{"formula": "tetragonal FeS", "xc": "r2SCAN+rVV10", "electron effective mass m* [m0]": 1.50}
{"formula": "InAl3P3Bi", "sg": "P3m1, no. 156", "case": "4.5 GPa", "xc": "GFN1-xTB (tight binding)", "remark": "without LO-TO splitting", "highest-frequency Γ mode without LO–TO splitting [cm-1]": 405}
{"formula": "NaZnP", "sg": "P4/nmm, no. 129", "case": "substitutional Pm impurity at the Na site", "xc": "HSE06", "remark": "4f levels left out", "(2+/+) double donor level above the valence band [eV]": 1.18, "(2+/+) double donor level below the conduction band [eV]": 0.58, "(+/0) donor level above the valence band [eV]": 1.69, "(+/0) donor level below the conduction band [eV]": 0.08}
{"formula": "GaAs(110) (F-43m)/GdInO3(11-20) (P6_3cm) junction", "xc": "r2SCAN+rVV10", "ideal work of separation [J/m^2]": 0.98, "closest atomic contact across the interface [Å]": 1.90, "interface dipole barrier [eV]": 0.85}
{"formula": "Ti4NbGe3(111) surface", "sg": "I4/mcm, no. 140", "xc": "r2SCAN", "work function [eV]": 4.15}
{"formula": "KNaCd2Sb2", "sg": "P-3m1, no. 164", "xc": "PET-OMAD-S (machine-learned potential)", "volume [Å3/atom]": 29.0}
{"formula": "half-Heusler LaPtBi", "xc": "PBEsol", "heat of formation [eV per atom]": -1.03}
{"formula": "Pu2I3F", "sg": "C2/m, no. 12", "xc": "r2SCAN+rVV10", "F 2p electron count per atom (filled states)": 5.4, "barycentre of the filled part of the F 2p band referenced to the valence band edge Ev [eV]": -7.88}